Computed values

Cs₂LiGaF₆ (P3̄m1) was studied in r2SCAN, where its ν of the strongest IR band equals 477 cm⁻¹, its infrared intensity I_IR of the strongest IR-active phonon equals 703 km/mol, its infrared intensity sum equals 2013 km/mol and its highest polar longitudinal optical phonon frequency equals 573 cm⁻¹.